SCAN predicts that Sc$_{2}$Te$_{3}$ (P2$_{1}$/m, #11) has a m$_{h}$* (harmonic average over directions) of 0.240 m0.